DFT results

Compound; Space group; Functional; Index of refraction at 20° to the a-axis for a wavelength of 589 nm; b-axis refractive index at 589 nm; RI at 589 nm (41° from the c axis)
KLiFeBr5; C2/c; r2SCAN+U+rVV10 shifted to the HSE06 gap; 1.97; 2.02; 2.12